According to r2SCAN, La2Pt2Zn3 (C2/m) has a unscreened plasma energy of free electrons of 3.82 eV, a least unscreened plasma energy over polarisations of 2.74 eV, a lowest plasmon of 12.50 eV, a plasmonic quality −ε1/ε2 at 633 nm of 0.14, a sunlight absorbed by an opaque piece of 42 % and a daylight through a 10 nm film of 25 %.

According to DD-r2SCANH, KVN2 (Fd-3m) has a theoretical smallest direct gap of 1.022 eV.

According to r2SCAN with HSE06 band edges, a F-for-O substitution in PbTiO3 (C2/c) (at (0.14, 0.22, 0.85), Wyckoff 8f) (remark: further charges may be stable) has a transition level above valence band (+1/0) of 3.12 eV and a transition level below conduction band (+1/0) of 0.74 eV.

At the r2SCAN+rVV10 level, Ta2O3 (R-3) shows a bulk modulus of 167 GPa.

According to r2SCAN, 193Ir Mössbauer spectroscopy of La3IrAg2 (Cmmm) has an isomer shift against Ir metal (Ir) of 2.25 mm/s.

According to r2SCAN, Sc3TaMn8 (P1) has a field gradient Vzz (Ta) of 5.20 ×10²¹ V/m², a field gradient's asymmetry (Ta) of 0.67, a quadrupole coupling size (Ta) of 398 MHz and a highest NQR line (Ta) of 81.3 MHz.

According to AM05, PdNO2Br6 (Cmmm) (at 1.5 GPa) has a density of states within about 0.2 eV of the Fermi level of 0.800 states/eV per atom.

At the r2SCAN + spin-orbit coupling level, holes in PtN2 (Pa-3) shows a Seebeck coefficient at 300 K (doping 1e+18 per cm³) of 528 μV/K, a Seebeck coefficient at 300 K (doping 1e+19 per cm³) of 332 μV/K, a Seebeck coefficient at 300 K (doping 1e+20 per cm³) of 156 μV/K and a Seebeck coefficient at 300 K (doping 1e+21 per cm³) of 61 μV/K.